DFT (r2SCAN) gives Ga2Al2N3As in P3m1 a unit cell volume (Z = 1) of 106.0 Å³.
PBE+rVV10L gives BiBrZn₂ in R3m, #160 a unit cell volume (hexagonal axes) of 377.1 Å³, a number of formula units Z of 3 and a volume per atom of 31.42 Å³.
DFT (PBE) predicts that CdO₆Sn₂Zn in R3, #146 has a unit cell volume (hexagonal axes) of 385.9 Å³ and a number of formula units Z of 3.
r2SCAN+rVV10 predicts that As₂CaMgSr in Cmc2₁, #36 has a unit cell volume (20 atoms) of 524.8 Å³.
optPBE-vdW gives Mo2IrRh in P4/mmm a unit cell volume (Z = 1) of 60.02 Å³.
DFT (PBE) predicts that Al₉Fe₃Tm₂ in Cmcm, #63 has a unit cell volume of 887.6 Å³ and a number of formula units Z of 4.
SevenNet-l3i5 (machine-learned potential) gives CaO₅V₂ in Pmmn, #59 (remark: not the ground state) a unit cell volume of 212.0 Å³ and a number of atoms in the cell of 16.
r2SCAN+D3(BJ) gives Br₂H₆SSe in R3m, #160 (remark: doubtful: it relaxed to a cell whose proportions differ from the given one's by over 8%) a unit cell volume (hexagonal axes, 30 atoms) of 465.5 Å³ and a volume per atom of 15.52 Å³.
Stillinger-Weber (force field) predicts that Cd₆SSe₂Te₃ in P3m1, #156 has a unit cell volume (Z = 1) of 362.4 Å³ and a volume per atom of 30.20 Å³.
r2SCAN+rVV10 predicts that Th2Mn12P7 in P-6 has a unit cell volume (21 atoms) of 302.6 Å³.
DFT (r2SCAN) gives Be₂HgTe₄Zn in Cm, #8 a unit cell volume of 434.0 Å³ and a number of formula units Z of 2.
DFT (r2SCAN) gives InNaNbO₁₂P₃ in R3c, #161 a unit cell volume (hexagonal axes, 108 atoms) of 1482 Å³.